Calculated properties

[SevenNet-l3i5 (machine-learned potential)] tetragonal CrW₄ (I4/m): lowest optical-branch frequency at the BZ center (negative for an imaginary mode) = 98.66 cm^-1
[AM05] LiZnN (F-43m): lowest optical-branch frequency at the BZ center (negative for an imaginary mode) = 389.3 cm^-1
[PBEsol] orthorhombic VTl₃O₄ (Imm2), -0.75% uniaxial strain along [100]: lowest optical-branch frequency at the BZ center (negative for an imaginary mode) = 22.19 cm^-1, orientationally averaged electronic relative permittivity εr,∞ = 5.833, long-wavelength index of refraction (isotropic average) = 2.415
[PET-OMat-S (machine-learned potential)] trigonal Al₃AgNi₂ (P3m1): lowest optical-branch frequency at the BZ center (negative for an imaginary mode) = 61.62 cm^-1
[HSE06] Ca2Co3Au (R-3m) (remark: doubtful): lowest optical-branch frequency at the BZ center (negative for an imaginary mode) = 97.98 cm^-1
[HSE06] trigonal In₃Cu₂ (P3̄m1): lowest optical-branch frequency at the BZ center (negative for an imaginary mode) = 66.09 cm^-1
[MACE-MPA-0 (machine-learned potential)] GaGe2Sb (I-42d): lowest optical-branch frequency at the BZ center (negative for an imaginary mode) = 45.00 cm^-1
[PET-OMAD-S+D3(BJ) (machine-learned potential)] monoclinic AlGaInN₃ (Cm): lowest optical-branch frequency at the BZ center (negative for an imaginary mode) = 128.6 cm^-1, average κL at room temperature = 67.69 W m⁻¹ K⁻¹, κl,avg (300 K, no isotope scattering) = 69.05 W m⁻¹ K⁻¹
[PBEsol] tetragonal GaCd₂CuTe₄ (I4̄2m): lowest optical-branch frequency at the BZ center (negative for an imaginary mode) = 42.76 cm^-1, average κL at room temperature = 5.060 W m⁻¹ K⁻¹, phonon thermal conductivity perpendicular to the c-axis at room temperature = 5.183 W m⁻¹ K⁻¹, lattice thermal conductivity parallel to c (300 K) = 4.814 W m⁻¹ K⁻¹, κl,avg (300 K, no isotope scattering) = 5.141 W m⁻¹ K⁻¹
[MACE-MPA-0 (machine-learned potential)] SnGe (P-3m1), at 1 GPa: lowest optical-branch frequency at the BZ center (negative for an imaginary mode) = 46.57 cm^-1
[r2SCAN] tetragonal AgRbBr₂ (P4/nmm): lowest optical-branch frequency at the BZ center (negative for an imaginary mode) = 23.09 cm^-1, orientationally averaged electronic relative permittivity εr,∞ = 3.190, long-wavelength index of refraction (isotropic average) = 1.786, birefringence n∥ − n⊥ relative to the optic axis = -0.055
[PET-OMat-S (machine-learned potential)] tetragonal CuCd₄ (I4/mmm): lowest optical-branch frequency at the BZ center (negative for an imaginary mode) = 34.79 cm^-1
[PBE0] monoclinic GaInP₂O₈ (C2): lowest optical-branch frequency at the BZ center (negative for an imaginary mode) = 54.34 cm^-1
[MACE-MPA-0 (machine-learned potential)] tetragonal Al₂Ru (I4/mmm), -0.75% uniaxial strain along [110]: lowest optical-branch frequency at the BZ center (negative for an imaginary mode) = 230.5 cm^-1
[GFN1-xTB (tight binding)] trigonal Si₇Ge₉ (P3m1), +2.4% uniaxial strain along [0001]: lowest optical-branch frequency at the BZ center (negative for an imaginary mode) = 30.82 cm^-1
[rVV10] Sn2TiS6 (C2/m), on the lattice of Sn2TiSe6: lowest optical-branch frequency at the BZ center (negative for an imaginary mode) = -141.5 cm^-1